Formula, Symmetry, Method, Volume of the conventional unit cell (Z = 6) [Å³]
BaV2O6, C222, r²SCAN+rVV10, 835.9